L10 VRh by r²SCAN+SOC => volume of the conventional unit cell (2 atoms) 26.79 Å³
SnGeRu2Se2 (Pm) by r²SCAN+rVV10 => volume of the conventional unit cell 110.3 Å³, number of formula units Z 1, volume per atom 18.38 Å³
BaInP (I4₁md, no. 109) by DFT-LDA => volume of the conventional unit cell (12 atoms) 340.2 Å³
TlI (Fm-3m) by revPBE => volume of the conventional unit cell (8 atoms) 390.4 Å³
ZnCdSn2P3Sb (P1) by DFT-LDA => volume of the conventional unit cell 199.1 Å³, number of atoms in the cell 8
Fe₅Ti₂WO₁₂ (P1, no. 1) by r²SCAN+U => volume of the conventional unit cell 214.4 Å³, number of formula units Z 1
langbeinite-type Cs₂Mg₂W₃O₁₂ by r²SCAN => volume of the conventional unit cell (Z = 4) 1300 Å³, volume per atom 17.11 Å³
HfFeIr₂Co₂Ga₂ (P4̄m2, no. 115) by MACE-MPA-0 (machine-learned potential) => volume of the conventional unit cell 111.7 Å³, number of formula units Z 1